Ba2La3Ti2Nb2O15 in P-3c1 was studied in r²SCAN+DMFT at 600 K, where its smaller of the magnetic-ion shares of the valence and conduction band edge states in DMFT, taken as 0 when no gap exists or a wide band sets it equals 0.00 %.
Na3Tl3SnI8 in #166 was studied in r²SCAN+rVV10, where its energy above the convex hull equals 26 meV atom⁻¹, its E_coh equals 2.67 eV per atom, its mass density equals 5.12 g/cm^3 and its ΔHf (incl. SOC) equals -0.919 eV per atom.
dititanium nitride in #227 was studied in DFT-r2SCAN, where its mass density equals 4.92 g/cm^3, its energy above the convex hull of competing phases equals 90 meV atom⁻¹, its E_coh equals 6.09 eV per atom and its electronic density of states at the Fermi level N(EF) equals 0.76 per eV per atom. Measurements on Ti2N (P42/mnm) find a density of 4.913 g/cm³ (X-ray density).
Within DFT-HSE06, Mg2HfZn6 in #191 is found to have a computed E_gap of 0.0 eV.
La5MgIn6 in #71 was studied in DFT-r2SCAN, where its shear modulus G equals 19.2 GPa, its elastic modulus (E) equals 50.8 GPa, its Poisson coefficient equals 0.33, its mass density equals 6.61 g/cm^3, its incompressibility K equals 48.5 GPa and its universal elastic anisotropy index equals 4.1.
K2ScSi4O10F in I4/m was studied in DFT-r2SCAN, where its one-dimensional rms displacement of K atoms at 298 K equals 0.120 Å, its one-dimensional rms displacement of Sc atoms at 298 K equals 0.070 Å, its one-dimensional rms displacement of Si atoms at 298 K equals 0.073 Å, its one-dimensional rms displacement of O atoms at 298 K equals 0.110 Å and its one-dimensional rms displacement of F atoms at 298 K equals 0.133 Å.
A (10-11) slab of Ca3NiMnO6 in #167 (Ca termination above O, from the bulk band edges) was studied in r²SCAN+U, where its E_vac − E_CBM equals 1.8 eV.
Within DFT-r2SCAN, In3GaSn in #11 is found to have an E_form of 0.1 eV per atom.
Pb substituting for Mg in Mg3N2 in Ia-3 (1 in 24) was studied in DFT-HSE06, where its computed maximum gap around the Fermi energy equals 1.263 eV and its computed energy of the lowest unoccupied state relative to the highest occupied state equals 1.263 eV. As measured, undoped Mg3N2 (anti-bixbyite, Ia-3) has a band gap of 2.8 eV.
Within DFT-PBEsol, Cu3Al3SiSe8 in P-4 is found to have a directionally averaged hole effective mass (harmonic mean) of 0.532 m_e.
Within DFT-r2SCAN, RbGd2CuS4 in #63 is found to have an energy above the convex hull of 0.0 meV atom⁻¹, an E_coh of 4.95 eV per atom and a mass density of 5.13 g/cm^3.
Within DFT-HSE06, AgAlSnSe4 in #82 is found to have a computed direct gap Eg^dir of 2.10 eV.